DFT results

compound	symmetry	theory	result
VSbO4	C2/c, No. 15	r2SCAN+rVV10	volume of the conventional unit cell (Z = 4) 306.7 Å³
PbSnTe2	P4/mmm	PW91	unit cell volume (Z = 1) 136.7 Å³
MgMnB2O5	P-1	r2SCAN	conventional cell volume 178.2 Å³; number of formula units Z 2; volume per atom 9.900 Å³
ZrAgIn	P6_3/mmc, No. 194	HSE12s	volume of the conventional unit cell 123.7 Å³; number of atoms in the cell 6
Mo2Co	I4/mcm, No. 140	EAM (force field)	cell volume 171.8 Å³; number of formula units Z 4
GeSiCSn	Pm	PET-OMat-S (machine-learned potential)	cell volume (Z = 2) 151.0 Å³
Hf3In2C2	P-3m1, No. 164	r2SCAN	conventional cell volume (Z = 1) 122.0 Å³
UMoB4	Pbam, No. 55	r2SCAN	conventional cell volume 253.4 Å³; number of formula units Z 4; volume per atom 10.56 Å³
Y2AlN3	Immm, No. 71	PBEsol	volume of the conventional unit cell (Z = 2) 150.3 Å³; volume per atom 12.53 Å³
Fe6PtGa	P4/mmm, No. 123	r2SCAN	volume of the unit cell (Z = 1) 101.4 Å³
NaTaSe2	P-6m2, No. 187	PET-OMat-S+D3(BJ) (machine-learned potential)	cell volume V (Z = 1) 78.86 Å³
LaAlTeO6	P312, No. 149	r2SCAN	unit cell volume (Z = 1) 116.6 Å³
Cu2GeP2	I-42d	r2SCAN	unit-cell volume 326.9 Å³; number of atoms in the cell 20; volume per atom 16.35 Å³
ordered AuAl0.5In0.5O2	R-3m, No. 166	r2SCAN	cell volume (hexagonal axes) 308.6 Å³; number of atoms in the cell 24
Na3Li(SO4)2	P-1	r2SCAN+rVV10	unit-cell volume 321.4 Å³; number of formula units Z 2
FeB3	P2_1/m, No. 11	r2SCAN	cell volume V 57.76 Å³; number of formula units Z 2
BaAuCmSe3	Cmcm	r2SCAN+rVV10	unit cell volume 648.0 Å³; number of atoms in the cell 24
K3In5Se8	P422, No. 89	r2SCAN+rVV10	unit cell volume (Z = 1) 443.2 Å³; volume per atom 27.70 Å³
Na2WO4	Fd-3m	r2SCAN	unit cell volume 751.0 Å³; number of atoms in the cell 56
SnI2	Cmc2_1, No. 36	optB86b-vdW	volume of the conventional unit cell (Z = 8) 988.3 Å³; volume per atom 41.18 Å³
NaCu3TiS4	P-43m, No. 215	r2SCAN	volume of the unit cell (9 atoms) 177.1 Å³; volume per atom 19.68 Å³
BaCuB2O5	C2, No. 5	PBE	volume of the conventional unit cell (Z = 2) 246.4 Å³
BaZnAg2Ga	I4mm	r2SCAN	volume of the unit cell (10 atoms) 233.2 Å³
PtSi	F-43m, No. 216	PBEsol	unit-cell volume (Z = 4) 155.1 Å³; volume per atom 19.39 Å³
CrTa2S6	C2/m, No. 12	r2SCAN	conventional cell volume 376.2 Å³; number of formula units Z 2
LaPt4Ga6	P-6m2, No. 187	PBEsol	cell volume 187.4 Å³; number of formula units Z 1
CrN2	P6_3/mmc, No. 194	r2SCAN	cell volume 46.68 Å³; number of formula units Z 2
ordered Hf0.5Ti0.5NiSi0.5Ge0.5	Cm, No. 8	SevenNet-l3i5 (machine-learned potential)	conventional cell volume 373.4 Å³; number of atoms in the cell 24; volume per atom 15.56 Å³
AgCuGa2Te3S	Cm, No. 8	PET-MAD-S 1.6+D3(BJ) (machine-learned potential)	unit-cell volume 416.5 Å³; number of formula units Z 2
Li3GaN2	Ia-3, No. 206	r2SCAN	unit cell volume (Z = 16) 873.6 Å³
CaMgSb	I4/mmm	PBEsol	unit cell volume (12 atoms) 312.0 Å³; volume per atom 26.00 Å³
Pr2Ti2O7	Fd-3m, No. 227	r2SCAN	unit cell volume 1118 Å³; number of formula units Z 8; volume per atom 12.71 Å³